Computed values

Within MACE-MPA-0 (machine-learned potential), gamma-TiCu in P4/nmm, #129 is found to have a volume of the conventional unit cell (4 atoms) of 57.64 Å³ and a volume per atom of 14.41 Å³.
monoclinic C4H16Mn2N2O14P2 in P21/c, #14 was studied in r²SCAN+U+rVV10, where its volume of the conventional unit cell (80 atoms) equals 708.0 Å³.
tetragonal Ir6SiGe in I-42m, #121 was studied in r2SCAN meta-GGA, where its volume of the conventional unit cell equals 223.9 Å³, its number of atoms in the cell equals 16 and its volume per atom equals 14.00 Å³.
hexagonal Ta2Ni3Ge in P63/mmc, #194 was studied in r2SCAN meta-GGA, where its volume of the conventional unit cell (Z = 2) equals 158.4 Å³.
Within HSE06+D3(BJ), hexagonal GaTe is found to have a volume of the conventional unit cell of 228.7 Å³ and a number of atoms in the cell of 8.
orthorhombic TaCr5 in Cmmm, #65 was studied in r2SCAN meta-GGA, where its volume of the conventional unit cell equals 149.8 Å³, its number of atoms in the cell equals 12 and its volume per atom equals 12.48 Å³.
tetragonal Cs2AuGaI6 in P4/mmm, #123 was studied in GGA-PBE, where its volume of the conventional unit cell (Z = 1) equals 406.6 Å³.
Within GGA-PBEsol, orthorhombic PbAl2HfO6 in Amm2, #38 is found to have a volume of the conventional unit cell (Z = 2) of 221.9 Å³.